{"compound": "Ba2RuCdN", "space_group": "P4/mmm", "method": "HSE", "unit cell volume [Å³]": 130.0, "number of atoms in the cell": 5}